{"compound": "BaCaTe2", "space_group": "R-3m, rhombohedral", "method": "PET-MAD-S 1.6 (machine-learned potential)", "unit cell volume (hexagonal axes) [Å³]": 453.4, "number of formula units Z": 3}
{"compound": "beta-Gd2B4O9", "method": "r2SCAN meta-GGA", "volume of the conventional unit cell (30 atoms) [Å³]": 283.8}